compound  space group  theory  bulk modulus [GPa]
CsCu2IBrCl  P21/m  r²SCAN+rVV10  19